Calculated properties

formula & space group & system & theory & strain energy [meV atom⁻¹] & ⟨σ∥⟩ (tension positive) [GPa] \\
\hline
tetragonal AgCuHgGeSe4 & I-4, #82 & +0.5% biaxial strain in the (100) plane & r²SCAN & 0.193 & 0.256 \\